Mn2Pd3Al in P2/m was studied in r2SCAN meta-GGA, where its states at the Fermi level equals 0.33 per eV per atom.